Simulation summary

IrGe$_{2}$ [Fm$\bar{3}$m]; rVV10; density of states within about 0.2 eV of the Fermi energy: 0.402 states/eV per atom; mean Fermi velocity ⟨v$_{F}$⟩: 7.312 10⁵ m/s
VGeSi [I4mm]; DFT-PBEsol; density of states within about 0.2 eV of the Fermi energy: 0.416 states/eV per atom; mean Fermi velocity ⟨v$_{F}$⟩: 4.882 10⁵ m/s; G$_{VRH}$: 127.2 GPa; Young's modulus (Voigt–Reuss–Hill average): 303.3 GPa; elastic stiffness constant C$_{11}$: 250.6 GPa; elastic stiffness constant C$_{12}$: 146.5 GPa